Computed values

When Cd4Mg2SeS4Te (#8) is calculated with DFT-PBEsol, the unit cell volume is 627.2 Å³ and the number of formula units Z is 2.
When RuCoV2 (#123) is calculated with DFT-r2SCAN, the unit cell volume (4 atoms) is 51.08 Å³.
When β-NaLiSO4 (P31c) is calculated with DFT-r2SCAN, the unit cell volume (42 atoms) is 491.8 Å³ and the volume per atom is 11.71 Å³.
When Dy2S3 (#148) is calculated with DFT-r2SCAN, the unit cell volume (hexagonal axes) is 789.0 Å³ and the number of formula units Z is 6.
When ThNiBN (P4/nmm) is calculated with DFT-r2SCAN, the unit cell volume (8 atoms) is 101.0 Å³ and the volume per atom is 12.62 Å³.
We ran DFT-r2SCAN on RbHgBr3 (Pm-3m) and found that its unit cell volume (Z = 1) is 173.5 Å³.
We ran DFT-PBEsol on Ta6CN2 (#149) and found that its unit cell volume (9 atoms) is 119.0 Å³.
We ran DFT-PBEsol on MgCaAsI (#25) and found that its unit cell volume (4 atoms) is 143.0 Å³.